Computed values

[DFT-HSE06] ReSnTeS2Se [Cm], -1.5% biaxial strain in the (010) plane: calculated band gap = 0.0 eV
[DFT-HSE06] ZnHfO3 [R3c, #161]: calculated band gap = 5.4 eV
[r2SCAN+rVV10] TaSi2CGe2 [Imm2]: calculated band gap = 0.0 eV
[DD-RSH-CAM] Ba2Cu2Cd2Te5 [C2/m, #12]: calculated band gap = 1.8 eV
[HSEsol] Ca2Rh [Fm-3m, #225], (111)-oriented surface, 11.8-Å-thick slab: calculated band gap = 0.0 eV
[DFT-HSE06] KMgBe2F8 [P-1]: calculated band gap = 3.0 eV
[PBEsol+SOC] Cu3Ge [Pm-3m]: calculated band gap = 0.0 eV
[DFT-HSE06] Ga2Se2S [Imm2]: calculated band gap = 2.4 eV
[DFT-HSE06] AgBi2S4 [Fd-3m]: calculated band gap = 0.0 eV
[DFT-HSE06] RbLiHfSe3 [Cmcm, #63]: calculated band gap = 1.9 eV
[DFT-PBEsol] fcc Ca, [111] axis strained by +3%, remaining dimensions unchanged: calculated band gap = 0.0 eV; vs experimental value: unstrained Ca (fcc, Fm-3m): band gap 0 eV (a metal, no gap)
[WC] Nb2Pd2LiAg [Amm2, #38]: calculated band gap = 0.0 eV